DFT results

## LiP$_{2}$S$_{6}$Sc (P$\bar{3}$1c, trigonal)
r²SCAN+rVV10 results
average electron effective mass: 1.30 mₑ

## RbMnHP3O10 (C2/c)
r²SCAN+U results
average electron effective mass: 0.89 mₑ

## Cl$_{6}$KPbTi (Cc, monoclinic)
r²SCAN+U+rVV10 results
average electron effective mass: 17.00 mₑ

## Cs2ThSnS4 (P2/m)
MGGAC results
average electron effective mass: 0.69 mₑ

## GeO$_{5}$Sc$_{2}$ (C2/c, monoclinic), -1% uniaxial deformation along [010]
SG4 results
average electron effective mass: 0.91 mₑ

## demicheleite-(Cl) (BiClS)
r²SCAN+D3(BJ) results
average electron effective mass: 0.67 mₑ

## S$_{6}$SnTiZr (R$\bar{3}$, rhombohedral), R$\bar{3}$ chemical order, 100% hetero-pairs
r²SCAN+rVV10 results
average electron effective mass: 0.76 mₑ

## Ge$_{5}$SeSnTe$_{5}$ (Cm, monoclinic)
r2SCAN results
remark: doubtful
average electron effective mass: 0.18 mₑ

## AlO$_{4}$P tridymite (P6$_{3}$mc, hexagonal)
r2SCAN results
average electron effective mass: 0.63 mₑ

## C$_{30}$H$_{30}$Dy$_{2}$N$_{2}$O$_{16}$ (P$\bar{1}$, triclinic)
r²SCAN+rVV10 results
average electron effective mass: 41.00 mₑ

## F$_{10}$Fr$_{4}$Mn$_{3}$ (I4/mmm, tetragonal)
r²SCAN+U results
average electron effective mass: 0.40 mₑ

## GaHf$_{2}$Pd$_{2}$Sb (I$\bar{4}$2d, tetragonal)
r2SCAN results
average electron effective mass: 0.59 mₑ

## C4Cl3CoO4Si (R3), +1.5% uniaxial strain along [11-20]
r²SCAN+rVV10 results
average electron effective mass: 6.79 mₑ

## In$_{2}$S$_{2}$SeTeZn (P1, triclinic)
PBEsol results
average electron effective mass: 0.13 mₑ

## Ba$_{2}$CuLiP$_{2}$ (P$\bar{6}$m2, hexagonal)
HLE16 results
average electron effective mass: 0.54 mₑ

## Ba$_{2}$GaO$_{6}$Ru (Fm$\bar{3}$m, cubic)
rSCAN results
remark: not the ground state
average electron effective mass: 1.15 mₑ